{"compound": "Cd3SnSe2Te2", "space_group": "C2/m", "method": "DFT-PBEsol", "unit cell volume [Å³]": 409.1, "number of formula units Z": 2}
{"compound": "SnMnNP", "space_group": "P3m1", "method": "PET-OMat-S (machine-learned potential)", "unit cell volume (4 atoms) [Å³]": 68.89, "volume per atom [Å³]": 17.22}
{"compound": "TaHf", "space_group": "Pm-3m", "method": "optB88-vdW", "conventional cell volume [Å³]": 39.61, "number of formula units Z": 1}
{"compound": "Zr4N4BrClI2", "space_group": "Aem2", "method": "rev-vdW-DF2", "unit-cell volume (48 atoms) [Å³]": 1110}